DFT results

formula; space group; theory; result
Li8SnO6 (octalithium stannate); #185; DFT-LDA; "unit cell volume 280.4 Å³; number of atoms in the cell 30"
NaTiI4; P2/m; r2SCAN+U+rVV10; "unit cell volume (Z = 1) 214.5 Å³; volume per atom 35.75 Å³"
barium strontium nickel oxide BaSr5Ni2O8; #5; SOGGA; "unit cell volume 496.3 Å³; number of formula units Z 2; volume per atom 15.51 Å³"
rock-salt CsF; Fm-3m; DFT (PBEsol); "unit cell volume 211.4 Å³; number of atoms in the cell 8"
indium gallium antimonide In6GaSb7; #146; GAM; "unit cell volume (hexagonal axes) 1574 Å³; number of formula units Z 3; volume per atom 37.47 Å³"
BiGeNbSe6; #1; r2SCAN+rVV10; unit cell volume (9 atoms) 239.0 Å³
cesium copper iodide CsCu2I3; #63; DFT (PBE); "unit cell volume (Z = 4) 928.6 Å³; volume per atom 38.69 Å³"
NiAs-type SnIr; -; DFT (PBEsol); "unit cell volume (4 atoms) 76.56 Å³; volume per atom 19.14 Å³"
Hf3S4SeTe; Cm; r2SCAN+D3(BJ)-ATM; "unit cell volume 447.9 Å³; number of formula units Z 2; volume per atom 24.88 Å³"
antiperovskite InLa3O; -; HSE06 hybrid DFT; unit cell volume (Z = 1) 130.8 Å³
Cs2CrBr4; P4/mmm; r2SCAN+U+rVV10; "unit cell volume 293.3 Å³; number of atoms in the cell 7"
Be15VS16; R3m; r2SCAN meta-GGA; "unit cell volume (hexagonal axes, 96 atoms) 1431 Å³; volume per atom 14.91 Å³"
TiSi2O6; #15; HSE06 hybrid DFT; "unit cell volume (36 atoms) 419.8 Å³; volume per atom 11.66 Å³"
Ba3P14; P21/c; r2SCAN meta-GGA; "unit cell volume 882.0 Å³; number of atoms in the cell 34; volume per atom 25.94 Å³"
Cs2TiWBr6; P-3m1; DFT (PBE); "unit cell volume 325.0 Å³; number of formula units Z 1; volume per atom 32.50 Å³"
Rb4TeSSe4; #8; MACE-MPA-0 (machine-learned potential); "unit cell volume 740.6 Å³; number of formula units Z 2; volume per atom 37.03 Å³"
HgTiO3 (mercury titanate); #12; r2SCAN+D4; unit cell volume (20 atoms) 274.6 Å³
KRhTe2; R3m; DFT (PBEsol); unit cell volume (hexagonal axes, Z = 3) 329.7 Å³
LaCuAs; P-6m2; r2SCAN meta-GGA; "unit cell volume 64.86 Å³; number of formula units Z 1"
magnesium vanadium hydride Mg2V4H13; #10; DFT (PBE); unit cell volume (19 atoms) 121.4 Å³
Fe-Ni compound FeNi; #166; DFT (PBEsol); "unit cell volume (hexagonal axes, Z = 3) 64.44 Å³; volume per atom 10.74 Å³"
Cd4P2I3; Pbca; BLYP; "unit cell volume 2370 Å³; number of formula units Z 8; volume per atom 32.92 Å³"
GaGe2Sb; #160; r2SCAN+rVV10; "unit cell volume (hexagonal axes) 307.0 Å³; number of formula units Z 3"
yttrium hafnium nitride YHf2N3; #164; HSE06 hybrid DFT; unit cell volume (Z = 1) 74.14 Å³
Mg2CdO3; C2/m; r2SCAN+rVV10; "unit cell volume 253.2 Å³; number of atoms in the cell 24; volume per atom 10.55 Å³"
TaNb2Co2Al7; Cm; r2SCAN meta-GGA; "unit cell volume 356.1 Å³; number of atoms in the cell 24; volume per atom 14.84 Å³"
La-Ir-Al compound LaIr5Al2; #139; HSE06 hybrid DFT; unit cell volume (16 atoms) 247.2 Å³
HfSiO4 (hafnium silicate); #65; DFT (PBEsol); "unit cell volume 121.2 Å³; number of atoms in the cell 12; volume per atom 10.10 Å³"
InTaO3; R-3; r2SCAN meta-GGA; unit cell volume (hexagonal axes, Z = 6) 528.3 Å³
YCd2AsO6; #146; DFT-LDA; unit cell volume (hexagonal axes, Z = 3) 353.8 Å³
scandium indium gallium nitride Sc3InGa2N6; #38; DFT (PBEsol); "unit cell volume 262.6 Å³; number of formula units Z 2"
molybdenum tungsten nitride MoWN2; #164; r2SCAN meta-GGA; "unit cell volume 160.1 Å³; number of formula units Z 4"